Ga2MgAs2S4 (space group P-3m1) by HSE06 -> calculated minimum direct band gap 1.74 eV
TeOF2 (space group Cmcm), start: r²SCAN by G0W0 from r²SCAN -> minimum direct G0W0 band gap (r2SCAN starting point) 5.97 eV, ΔEg (direct minus fundamental, G0W0 from r²SCAN) 0.44 eV